| Formula | Functional | Remark | Refractive index at 1550 nm |
|---|---|---|---|
| amorphous Si37Te63 | r2SCAN with HSE06's shift | a learned potential made the glass | 3.007 |
| glassy Se46Te29As16Ge9 | r2SCAN with HSE06's shift | a learned potential made the glass | 3.181 |